compound  symmetry  functional  result
TmBi2O4Br  #123  DFT (r2SCAN)  vibrational free energy at 50 K 47 meV per atom; vibrational free energy at 100 K 43 meV per atom; vibrational free energy at 200 K 27 meV per atom; vibrational free energy at 298 K 2 meV per atom; vibrational free energy at 600 K -115 meV per atom; vibrational free energy at 1000 K -327 meV per atom
Li2MnSnS4  Pc  DFT (r2SCAN)  vibrational free energy at 50 K 43 meV per atom; vibrational free energy at 100 K 40 meV per atom; vibrational free energy at 200 K 25 meV per atom; vibrational free energy at 298 K 1 meV per atom; vibrational free energy at 600 K -115 meV per atom; vibrational free energy at 1000 K -326 meV per atom
Pr2Te4O11  #15  DFT (r2SCAN)  vibrational free energy at 50 K 59 meV per atom; vibrational free energy at 100 K 57 meV per atom; vibrational free energy at 200 K 44 meV per atom; vibrational free energy at 298 K 23 meV per atom; vibrational free energy at 600 K -78 meV per atom; vibrational free energy at 1000 K -268 meV per atom
α-bismuth sesquioxide  -  DFT (r2SCAN)  vibrational free energy at 50 K 46 meV per atom; vibrational free energy at 100 K 42 meV per atom; vibrational free energy at 200 K 25 meV per atom; vibrational free energy at 298 K -1 meV per atom; vibrational free energy at 600 K -120 meV per atom; vibrational free energy at 1000 K -335 meV per atom
olivine lithium iron(II) phosphate  -  r2SCAN+U  vibrational free energy at 50 K 85 meV per atom; vibrational free energy at 100 K 84 meV per atom; vibrational free energy at 200 K 76 meV per atom; vibrational free energy at 298 K 63 meV per atom; vibrational free energy at 600 K -12 meV per atom; vibrational free energy at 1000 K -163 meV per atom
BaAl2GeS6  #1  DFT (r2SCAN)  vibrational free energy at 50 K 44 meV per atom; vibrational free energy at 100 K 41 meV per atom; vibrational free energy at 200 K 25 meV per atom; vibrational free energy at 600 K -118 meV per atom; vibrational free energy at 1000 K -333 meV per atom
Au2SbF8  #12  r2SCAN+rVV10  vibrational free energy at 50 K 49 meV per atom; vibrational free energy at 100 K 45 meV per atom; vibrational free energy at 200 K 27 meV per atom; vibrational free energy at 298 K 0.0 meV per atom; vibrational free energy at 600 K -120 meV per atom; vibrational free energy at 1000 K -336 meV per atom
AgBiSe3  Cmcm  r2SCAN+rVV10  vibrational free energy at 50 K 16 meV per atom; vibrational free energy at 100 K 7 meV per atom; vibrational free energy at 200 K -25 meV per atom; vibrational free energy at 298 K -70 meV per atom; vibrational free energy at 600 K -250 meV per atom; vibrational free energy at 1000 K -549 meV per atom
SnVO(PO4)  #2  r2SCAN+U  vibrational free energy at 50 K 80 meV per atom; vibrational free energy at 100 K 78 meV per atom; vibrational free energy at 200 K 69 meV per atom; vibrational free energy at 298 K 53 meV per atom; vibrational free energy at 600 K -28 meV per atom; vibrational free energy at 1000 K -190 meV per atom
Ca6GeO8  #225  DFT (r2SCAN)  vibrational free energy at 50 K 60 meV per atom; vibrational free energy at 100 K 59 meV per atom; vibrational free energy at 200 K 51 meV per atom; vibrational free energy at 298 K 36 meV per atom; vibrational free energy at 600 K -50 meV per atom; vibrational free energy at 1000 K -219 meV per atom
Rb2MgFeH6  #164  DFT (r2SCAN)  vibrational free energy at 50 K 127 meV per atom; vibrational free energy at 100 K 124 meV per atom; vibrational free energy at 200 K 113 meV per atom; vibrational free energy at 298 K 98 meV per atom; vibrational free energy at 600 K 25 meV per atom; vibrational free energy at 1000 K -118 meV per atom
Cu3(TeO3)2Br2  #12  r2SCAN+rVV10  vibrational free energy at 50 K 54 meV per atom; vibrational free energy at 100 K 50 meV per atom; vibrational free energy at 200 K 34 meV per atom; vibrational free energy at 298 K 9 meV per atom; vibrational free energy at 600 K -105 meV per atom; vibrational free energy at 1000 K -313 meV per atom
Pt3Si  #12  DFT (r2SCAN)  vibrational free energy at 50 K 29 meV per atom; vibrational free energy at 100 K 24 meV per atom; vibrational free energy at 200 K 2 meV per atom; vibrational free energy at 298 K -31 meV per atom; vibrational free energy at 600 K -175 meV per atom; vibrational free energy at 1000 K -425 meV per atom
Ba2MgBi2  #36  r2SCAN+rVV10  vibrational free energy at 50 K 16 meV per atom; vibrational free energy at 100 K 7 meV per atom; vibrational free energy at 200 K -26 meV per atom; vibrational free energy at 298 K -70 meV per atom; vibrational free energy at 600 K -251 meV per atom; vibrational free energy at 1000 K -550 meV per atom
MoSi2-type OsAl2  -  DFT (r2SCAN)  vibrational free energy at 50 K 50 meV per atom; vibrational free energy at 100 K 49 meV per atom; vibrational free energy at 200 K 39 meV per atom; vibrational free energy at 298 K 19 meV per atom; vibrational free energy at 600 K -79 meV per atom; vibrational free energy at 1000 K -267 meV per atom
YbGa2  P63/mmc  DFT (r2SCAN)  vibrational free energy at 50 K 23 meV per atom; vibrational free energy at 100 K 17 meV per atom; vibrational free energy at 200 K -7 meV per atom; vibrational free energy at 298 K -43 meV per atom; vibrational free energy at 600 K -197 meV per atom; vibrational free energy at 1000 K -461 meV per atom
Ba2CaAl2As4  #12  r2SCAN+rVV10  vibrational free energy at 50 K 30 meV per atom; vibrational free energy at 100 K 25 meV per atom; vibrational free energy at 200 K 4 meV per atom; vibrational free energy at 298 K -28 meV per atom; vibrational free energy at 600 K -169 meV per atom; vibrational free energy at 1000 K -414 meV per atom
CuFe2Rh3S8  #160  DFT (r2SCAN)  vibrational free energy at 50 K 44 meV per atom; vibrational free energy at 100 K 42 meV per atom; vibrational free energy at 200 K 30 meV per atom; vibrational free energy at 298 K 8 meV per atom; vibrational free energy at 600 K -99 meV per atom; vibrational free energy at 1000 K -300 meV per atom
KFe(SO4)2  C2/m  r2SCAN+U  vibrational free energy at 50 K 89 meV per atom; vibrational free energy at 100 K 87 meV per atom; vibrational free energy at 200 K 77 meV per atom; vibrational free energy at 298 K 60 meV per atom; vibrational free energy at 600 K -22 meV per atom; vibrational free energy at 1000 K -183 meV per atom
Ca5MgS6  #12  DFT (r2SCAN)  vibrational free energy at 50 K 38 meV per atom; vibrational free energy at 100 K 35 meV per atom; vibrational free energy at 200 K 22 meV per atom; vibrational free energy at 298 K -3 meV per atom; vibrational free energy at 600 K -119 meV per atom; vibrational free energy at 1000 K -331 meV per atom
SiOF2  #4  r2SCAN+rVV10  vibrational free energy at 50 K 86 meV per atom; vibrational free energy at 100 K 83 meV per atom; vibrational free energy at 200 K 71 meV per atom; vibrational free energy at 298 K 52 meV per atom; vibrational free energy at 600 K -37 meV per atom; vibrational free energy at 1000 K -207 meV per atom
MgHgO2  #166  DFT (r2SCAN)  vibrational free energy at 50 K 59 meV per atom; vibrational free energy at 100 K 57 meV per atom; vibrational free energy at 200 K 45 meV per atom; vibrational free energy at 298 K 25 meV per atom; vibrational free energy at 600 K -73 meV per atom; vibrational free energy at 1000 K -259 meV per atom
Ca2TiMoO6  P-1  r2SCAN+U  vibrational free energy at 50 K 64 meV per atom; vibrational free energy at 100 K 63 meV per atom; vibrational free energy at 200 K 55 meV per atom; vibrational free energy at 298 K 39 meV per atom; vibrational free energy at 600 K -46 meV per atom; vibrational free energy at 1000 K -214 meV per atom
elpasolite Cs2KCrF6  -  r2SCAN+U  vibrational free energy at 50 K 40 meV per atom; vibrational free energy at 100 K 35 meV per atom; vibrational free energy at 200 K 17 meV per atom; vibrational free energy at 298 K -12 meV per atom; vibrational free energy at 600 K -140 meV per atom; vibrational free energy at 1000 K -369 meV per atom
KCuZrF7  #63  DFT (r2SCAN)  vibrational free energy at 50 K 49 meV per atom; vibrational free energy at 100 K 46 meV per atom; vibrational free energy at 200 K 32 meV per atom; vibrational free energy at 298 K 9 meV per atom; vibrational free energy at 600 K -100 meV per atom; vibrational free energy at 1000 K -303 meV per atom
Ag2BeGeO4  #82  DFT (r2SCAN)  vibrational free energy at 50 K 67 meV per atom; vibrational free energy at 100 K 64 meV per atom; vibrational free energy at 200 K 50 meV per atom; vibrational free energy at 298 K 30 meV per atom; vibrational free energy at 600 K -70 meV per atom; vibrational free energy at 1000 K -256 meV per atom
Sr4Cr3O9  #1  r2SCAN+U  vibrational free energy at 50 K 60 meV per atom; vibrational free energy at 100 K 58 meV per atom; vibrational free energy at 200 K 48 meV per atom; vibrational free energy at 298 K 30 meV per atom; vibrational free energy at 600 K -62 meV per atom; vibrational free energy at 1000 K -241 meV per atom
Ca2GaIrO6  #14  DFT (r2SCAN)  vibrational free energy at 50 K 62 meV per atom; vibrational free energy at 100 K 61 meV per atom; vibrational free energy at 200 K 52 meV per atom; vibrational free energy at 298 K 36 meV per atom; vibrational free energy at 600 K -51 meV per atom; vibrational free energy at 1000 K -223 meV per atom
AlB2-type chromium diboride  #191  DFT (r2SCAN)  vibrational free energy at 50 K 96 meV per atom; vibrational free energy at 100 K 96 meV per atom; vibrational free energy at 200 K 92 meV per atom; vibrational free energy at 298 K 83 meV per atom; vibrational free energy at 600 K 24 meV per atom; vibrational free energy at 1000 K -105 meV per atom
Ba2CuGe2O7  P-421m  DFT (r2SCAN)  vibrational free energy at 50 K 60 meV per atom; vibrational free energy at 100 K 57 meV per atom; vibrational free energy at 200 K 43 meV per atom; vibrational free energy at 298 K 21 meV per atom; vibrational free energy at 600 K -83 meV per atom; vibrational free energy at 1000 K -277 meV per atom
BaCaZnP2  #36  r2SCAN+rVV10  vibrational free energy at 50 K 31 meV per atom; vibrational free energy at 100 K 27 meV per atom; vibrational free energy at 200 K 8 meV per atom; vibrational free energy at 298 K -23 meV per atom; vibrational free energy at 600 K -158 meV per atom; vibrational free energy at 1000 K -397 meV per atom
K6MgBr8  #225  r2SCAN+rVV10  vibrational free energy at 50 K 18 meV per atom; vibrational free energy at 100 K 11 meV per atom; vibrational free energy at 200 K -19 meV per atom; vibrational free energy at 298 K -60 meV per atom; vibrational free energy at 600 K -230 meV per atom; vibrational free energy at 1000 K -516 meV per atom